CuPd(110) on HfO2(001) (baddeleyite structure)
functional: r²SCAN+rVV10
remark: this method failed a lab check: a work of adhesion's change between two substrates
ideal work of separation (W$_{sep}$): 1.44 J/m2
work of adhesion W$_{ad}$ (at most 2γ_metal): 1.44 J/m2
contact angle: 105 °

CaLaIrCu (Amm2, orthorhombic)
functional: DFT-r2SCAN
resistivity × MFP, worst axis: 33.0 ×10⁻¹⁶ Ω m²

Pt$_2$AuGe$_4$ (C2/m, monoclinic)
functional: DFT-r2SCAN
remark: elastically unstable
C$_{11}$: 148 GPa
C$_{12}$: 109 GPa
C$_{13}$: 89.7 GPa
C$_{22}$: 142 GPa
C$_{23}$: 75.9 GPa
C$_{33}$: 237 GPa

BaGeF$_6$ (Fm-3m, cubic)
functional: DFT-HSE06
calculated lowest direct bandgap: 8.67 eV
calculated E$_{gap}$ with SO coupling: 8.66 eV

tetragonal BiOCl (P4/nmm, tetragonal), bismuth-site vacancy (V$_\text{Bi}$), Δμ at the growth limit of lowest defect ΔH$_f$
functional: r²SCAN+rVV10 with HSE06 band edges
remark: further charges may be stable
formation energy at the VBM for charge state +1: 3.54 eV
formation energy at the VBM for charge state 0: 5.09 eV
formation energy at the VBM for charge state -1: 6.09 eV
formation energy at the VBM for charge state -3: 7.90 eV

Ge$_2$Si (Imm2, orthorhombic), under uniaxial strain of -4.5% in the [001] direction, other dimensions fixed
functional: GFN1-xTB (tight binding)
strain energy: 17.22 meV/atom
uniaxial stress (+ tensile, − compressive): -5.314 GPa

Ca$_3$Ce$_2$UN$_6$ (C2/m, monoclinic)
functional: DFT-r2SCAN
ΔE$_f$: -1.58 eV atom⁻¹

Si$_{33.33}$O$_{66.67}$ glass, zinc dopant on a silicon site (Zn$_\text{Si}$), average over sites
functional: DFT-HSE06
remark: this method missed its lab check; a learned potential made the glass; HSE06 spreads holes too much in silica
vertical level position in the gap measured from E$_V$, charge change -1 to 0: 1.11 eV
energy separation from the vertical -1 → 0 level up to the conduction band edge: 6.39 eV
vertical level position in the gap measured from E$_V$, charge change -1 to -2: 5.98 eV
energy separation from the vertical -1 → -2 level up to the conduction band edge: 1.51 eV
vertical level position in the gap measured from E$_V$, charge change -2 to -1: 2.77 eV
energy separation from the vertical -2 → -1 level up to the conduction band edge: 4.72 eV